Task: estimate the HSE06 result for NpTe (Fm-3m).
Answer: cell volume V 242.1 Å³, number of atoms in the cell 8 and volume per atom 30.26 Å³

Task: estimate the r²SCAN+SOC result for HfPd (P4/nmm, No. 129).
Answer: unit cell volume (Z = 2) 72.51 Å³

Q: What does MACE-MPA-0 (machine-learned potential) give for CrPt2 (Cm, No. 8)?
A: The unit-cell volume (12 atoms) is 177.8 Å³.

Task: estimate the PET-OMat-S (machine-learned potential) result for ZnGa2SnAs4 (I-42m, No. 121).
Answer: conventional cell volume 401.3 Å³ and number of atoms in the cell 16